At the r2SCAN meta-GGA level, Mg3CrN4 (Pmn21) (at 300 K) shows a phonon frequency below which 50% of the heat is carried for a grain size of 100 nm of 139 1/cm and a phonon frequency below which 90% of the heat is carried for a grain size of 100 nm of 271 1/cm.

According to r²SCAN+rVV10, C4H4N2O3 (No. 14) has an electron effective mass m_e* at 2° from a of 1.5 m₀, an electron mass 2° off the ab-plane normal of 9.4 m₀ and an effective mass of electrons along the crystallographic b axis of 17 m₀.

At the r²SCAN+U level, F12Np2Rb5 (No. 2) shows a magnetisation μ_0M of 0.21 T and a spin polarization ratio at the Fermi level of 100 %.

At the HSE06 hybrid DFT level, NbS2Se4W2 (No. 160) shows a magnitude of the largest Nb magnetic moment within atomic spheres of 0.42 μB.

At the r2SCAN meta-GGA level, CuHfNiSi2 (No. 119) shows a V/N of 13.6 A^3/atom.

When B4C (R-3m) is measured, the band gap is 2.09 eV (boron carbide, exact stoichiometry not stated; later revised value). At the HISS level, B4C (No. 8) (structure from r2SCAN relaxation) shows a calculated smallest valence-to-conduction band separation at the same k-point of 4.48 eV.

At the r2SCAN meta-GGA level, CoMnSi2Y (No. 119) shows a logarithmic volume derivative of the magnetic moment of 1.15 and a bulk modulus B of 127 GPa.

According to HLE17, AuCdS2Tl (No. 13) has a calculated lowest direct band-gap energy E_dir of 2.380 eV.